First-principles data

Hf2V3Rh (R-3m), +1% biaxial strain in the (0001) plane, other dimensions held; HSE06; calculated energy band gap 0.00 eV